[r²SCAN+rVV10 with HSE06 band edges] zinc blende gallium(III) antimonide, C-on-Sb substitution (C_Sb), in the growth that favours it most: formation energy with Fermi level at valence band top (charge 0) = 2.38 eV, formation energy with Fermi level at valence band top (charge -1) = 2.40 eV
[GW (G0W0 from r²SCAN)] AlGeLiSe₄ (I4̄), start: r²SCAN: theoretical band gap = 3.38 eV
[DFT-r2SCAN] CmNbO₄ (P2/c): net moment = 0.00 μB per formula unit
[r²SCAN+rVV10] Ba₂Br₆Cd (P2₁/c), at 300 K: lattice thermal conductivity (a) = 0.57 W/(m K), lattice thermal conductivity (b) = 0.67 W/(m K), lattice thermal conductivity (c) = 0.62 W/(m K)